Calculations on In2Te2Se (I41md) with r2SCAN + spin-orbit coupling yield a thermopower S (undoped, a direction, 900 K) of 198 uV/K and a thermoelectric power of the undoped crystal parallel to the c axis at 900 K of -597 uV/K.
Calculations on ZrCuNaS3 (Cmcm, orthorhombic) with r2SCAN + spin-orbit coupling (remark: The undoped crystal's own electrons and holes change the coefficient by 10 μV/K or more up to 10¹⁸ per cm³ at 600 K and up to 10¹⁹ at 900 K, and the second set's often at heavier doping and lower temperature too. Those values hang on the gap, and on giving electrons and holes the same relaxation time. r2SCAN usually makes a gap too narrow. HSE06 gives these bands a gap of 1.40 eV) yield a thermopower S (undoped, a direction, 600 K) of -65 uV/K, a thermopower S (undoped, a direction, 900 K) of -84 uV/K, a Seebeck coefficient along b at zero doping and T = 600 K of -707 uV/K, a Seebeck coefficient along b at zero doping and T = 900 K of -387 uV/K, a thermoelectric power of the undoped crystal parallel to the c axis at 600 K of 669 uV/K and a thermoelectric power of the undoped crystal parallel to the c axis at 900 K of 514 uV/K.